DFT results

We ran r2SCAN meta-GGA on ordered PbZnSe1.5Te0.5 [Cm, no. 8] and found that its density is 6.515 g cm⁻³, its average nearest-neighbor distance is 2.593 Å, its a is 15.53 Å, its lattice constant b is 4.175 Å, its cell length c is 7.235 Å and its cell angle beta (conventional cell) is 98.76 degrees.
When a complex of an Al dopant on a Hf site and a Sc dopant on a Hf site in m-hafnia is calculated with PBE0 (remark: the host may rearrange around Al_Hf–Sc_Hf(0)), the binding energy Eb (energy cost of separating the pair) for (Al_Hf–Sc_Hf)[0] from Al_Hf[0] + Sc_Hf[0] is 1.63 eV.